Calculated properties

We ran r2SCAN meta-GGA on Ba2Ir3CuSn4 (P-4m2) and found that its states at the Fermi level is 0.66 per eV per atom.

When Cs2Te (Pnma) is calculated with G0W0 from r2SCAN (with r2SCAN's spin-orbit coupling added), the computed least direct gap by G0W0 with spin-orbit coupling is 3.40 eV and the computed excess of the least direct gap over the band gap by G0W0 with spin-orbit coupling is 0.00 eV.

We ran DFT (PBEsol) on Ti2Al (P6_3/mmc, hexagonal) and found that its elastic constant C33 is 233.9 GPa, its elastic constant C44 is 70.56 GPa, its Poisson's ratio (Hill average) is 0.261, its longitudinal speed of sound in a polycrystal is 7.119 km/s, its transverse speed of sound in a polycrystal is 4.050 km/s and its elastic Debye temperature is 531.2 K.

When glassy Sb32Se30Ge25Ga13 is calculated with r2SCAN+rVV10 (remark: a learned potential made the glass), the density is 5.40 g/cm³.

We ran r2SCAN+U on InPuCl4 (C2/c, monoclinic) and found that its sizes of spin moments (with spin-orbit coupling, Pu) is 4.54 μB and its net spin moment (with spin-orbit coupling) is 4.85 μB per formula unit.

We ran r2SCAN meta-GGA on Mg2InGa9 (P4/mmm, tetragonal) and found that its energy of formation is 0.02 eV/atom.

We ran r2SCAN + SOC on Rb2GeBr4 (I4/mmm) and found that its valence spin splitting is 0.00 meV, its valence spin splitting coefficient α is 0.00 eV Å, its conduction spin splitting is 0.00 meV and its conduction spin splitting coefficient α is 0.00 eV Å.

When KCr2SnO8 (P1, triclinic) is calculated with r2SCAN+U, the mean Bader charge (K) is 0.90 e, the mean Bader charge (Cr) is 2.18 e, the mean Bader charge (Sn) is 2.64 e and the mean Bader charge (O) is -0.99 e.